## orthorhombic Zn$_4$ZrSc (Immm, No. 71)
DFT-r2SCAN results
Sc 3d PDOS at E$_F$ (states/eV/Sc atom): 1.21
Zr 4d PDOS at E$_F$ (states/eV/Zr atom): 1.66
Zn 3d PDOS at E$_F$ (states/eV/Zn atom): 0.020

## V3PdAu (I4mm)
DFT-r2SCAN results
V 3d PDOS at E$_F$ (states/eV/V atom): 0.91
Pd 4d PDOS at E$_F$ (states/eV/Pd atom): 0.29
Au 5d PDOS at E$_F$ (states/eV/Au atom): 0.11

## SrLa2Ag6 (P6/mmm)
DFT-r2SCAN results
Sr 4d PDOS at E$_F$ (states/eV/Sr atom): 0.64
La 5d PDOS at E$_F$ (states/eV/La atom): 1.45
La 4f PDOS at E$_F$ (states/eV/La atom): 0.16
Ag 4d PDOS at E$_F$ (states/eV/Ag atom): 0.041

## monoclinic Zn$_3$Cu$_4$Sc$_2$ (C2/m, No. 12)
DFT-r2SCAN results
Sc 3d PDOS at E$_F$ (states/eV/Sc atom): 1.07
Cu 3d PDOS at E$_F$ (states/eV/Cu atom): 0.11
Zn 3d PDOS at E$_F$ (states/eV/Zn atom): 0.010

## rhombohedral SnPt$_6$Pd$_{12}$ (R$\bar{3}$, No. 148)
DFT-r2SCAN results
Pd 4d PDOS at E$_F$ (states/eV/Pd atom): 1.22
Pt 5d PDOS at E$_F$ (states/eV/Pt atom): 1.76
Sn 5s PDOS at E$_F$ (states/eV/Sn atom): 0.084
Sn 5p PDOS at E$_F$ (states/eV/Sn atom): 0.19

## orthorhombic MnCaB$_4$ (Pbam, No. 55)
DFT-r2SCAN results
Ca 3d PDOS at E$_F$ (states/eV/Ca atom): 0.091
Mn 3d PDOS at E$_F$ (states/eV/Mn atom): 0.49
B 2p PDOS at E$_F$ (states/eV/B atom): 0.051

## tetragonal Ga$_3$Au$_4$MgSr$_2$ (P$\bar{4}$m2, No. 115)
DFT-r2SCAN results
Sr 4d PDOS at E$_F$ (states/eV/Sr atom): 0.65
Au 5d PDOS at E$_F$ (states/eV/Au atom): 0.11
Ga 4s PDOS at E$_F$ (states/eV/Ga atom): 0.058
Ga 4p PDOS at E$_F$ (states/eV/Ga atom): 0.80

## La2PdPtSb2 (P3m1)
r²SCAN+rVV10 results
La 5d PDOS at E$_F$ (states/eV/La atom): 0.32
La 4f PDOS at E$_F$ (states/eV/La atom): 0.023
Pd 4d PDOS at E$_F$ (states/eV/Pd atom): 0.048
Pt 5d PDOS at E$_F$ (states/eV/Pt atom): 0.027
Sb 5s PDOS at E$_F$ (states/eV/Sb atom): 0.003
Sb 5p PDOS at E$_F$ (states/eV/Sb atom): 0.054

## orthorhombic Pd$_4$RhFe$_3$ (Pmma, No. 51)
DFT-r2SCAN results
Fe 3d PDOS at E$_F$ (states/eV/Fe atom): 0.52
Rh 4d PDOS at E$_F$ (states/eV/Rh atom): 0.89
Pd 4d PDOS at E$_F$ (states/eV/Pd atom): 0.28

## hexagonal Ni$_6$YAs$_4$ (P$\bar{6}$m2, No. 187)
DFT-r2SCAN results
Y 4d PDOS at E$_F$ (states/eV/Y atom): 0.31
Ni 3d PDOS at E$_F$ (states/eV/Ni atom): 0.50
As 4s PDOS at E$_F$ (states/eV/As atom): 0.061
As 4p PDOS at E$_F$ (states/eV/As atom): 0.29

## orthorhombic BiBa$_2$S$_3$ (Immm, No. 71)
r²SCAN+rVV10 results
Ba 5d PDOS at E$_F$ (states/eV/Ba atom): 0.021
Bi 6s PDOS at E$_F$ (states/eV/Bi atom): 0.007
Bi 6p PDOS at E$_F$ (states/eV/Bi atom): 0.31
S 3p PDOS at E$_F$ (states/eV/S atom): 0.050

## orthorhombic Ir$_3$Rh$_2$La$_2$B$_4$ (Fmmm, No. 69)
DFT-r2SCAN results
La 5d PDOS at E$_F$ (states/eV/La atom): 0.58
La 4f PDOS at E$_F$ (states/eV/La atom): 0.11
Rh 4d PDOS at E$_F$ (states/eV/Rh atom): 0.28
Ir 5d PDOS at E$_F$ (states/eV/Ir atom): 0.26
B 2p PDOS at E$_F$ (states/eV/B atom): 0.15